DFT results

Sn4Se3Cl2 [P-3m1, trigonal] was studied in r2SCAN+rVV10, where its maximum eigenvalue of the hole effective-mass tensor equals 0.89 m₀, its splitting between the top two valence bands at the VBM equals 0.94 eV, its minimum CB to CB+1 separation ΔE_min around the CBM equals 0.80 eV, its smallest energy separation to the next band among states near the valence band maximum equals 0.71 eV, its splitting between the spin-up and spin-down conduction band minima equals 0.00 eV and its energy separation between the VBM and the opposite-spin valence band edge equals 0.00 eV. Within r2SCAN+rVV10, In2Te3Se2 [Cmc21, orthorhombic] is found to have a maximum eigenvalue of the hole effective-mass tensor of 4.10 m₀, a splitting between the top two valence bands at the VBM of 0.59 eV, a minimum CB to CB+1 separation ΔE_min around the CBM of 0.08 eV, a smallest energy separation to the next band among states near the valence band maximum of 0.13 eV and an avg. intralayer hole eff. mass of 0.37 m₀. Cd2ZnGe3O9 [P-3, trigonal] was studied in r2SCAN meta-GGA, where its maximum eigenvalue of the hole effective-mass tensor equals 6.23 m₀, its splitting between the top two valence bands at the VBM equals 0.08 eV, its minimum CB to CB+1 separation ΔE_min around the CBM equals 1.27 eV, its smallest energy separation to the next band among states near the valence band maximum equals 0.00 eV, its splitting between the spin-up and spin-down conduction band minima equals 0.00 eV and its energy separation between the VBM and the opposite-spin valence band edge equals 0.00 eV. Si7AsH7 [P1, triclinic] was studied in r2SCAN+rVV10, where its maximum eigenvalue of the hole effective-mass tensor equals 3.81 m₀, its splitting between the top two valence bands at the VBM equals 0.66 eV, its minimum CB to CB+1 separation ΔE_min around the CBM equals 0.31 eV, its smallest energy separation to the next band among states near the valence band maximum equals 0.56 eV, its splitting between the spin-up and spin-down conduction band minima equals 0.00 eV and its energy separation between the VBM and the opposite-spin valence band edge equals 0.00 eV.